First-principles data

At the a thermal average over PBEsol's bands (fitted to HSE06's, with spin-orbit coupling) level, CaGeF6 (space group R-3, No. 148) shows a holes' conductivity mass on HSE06's bands of 40.079 mₑ.